Computed values

When Th4In2FeCoAs2O10 [P-4m2, No. 115] is calculated with r2SCAN meta-GGA, the formation energy is -2.8 eV per atom.

When GaCoRuV [P4mm, No. 99] is calculated with RPA@PBEsol (remark: doubtful: it includes the strain energy of another functional's geometry), the formation energy is -0.3 eV per atom.

We ran HSE06 hybrid DFT on ZnGaGeN3 [Pna21] and found that its formation energy is -0.4 eV per atom.

We ran SevenNet-0 (machine-learned potential) on Sr2CaMgPb2 [P21/c] (2 + 2 superlattice) and found that its formation energy is -0.5 eV per atom.

When FeKCsGeTe4 [I222, No. 23] is calculated with DFT (PBEsol), the formation energy is -0.4 eV per atom.

We ran r2SCAN meta-GGA on SnY4GeN [Cmcm, No. 63] and found that its formation energy is -1.1 eV per atom.

We ran r2SCAN meta-GGA on AlCo4Y [Cccm, No. 66] and found that its formation energy is -0.2 eV per atom.

We ran r2SCAN meta-GGA on MgZr3O [Pm-3m] and found that its formation energy is -1.1 eV per atom.